Computed values

At the a learned potential, harmonic, on a structure that the potential relaxed and DFT didn't level, Ba2LaI2Br5 (P21/m) shows a vibrational entropy at 298 K by a learned potential of 481 J/(mol K).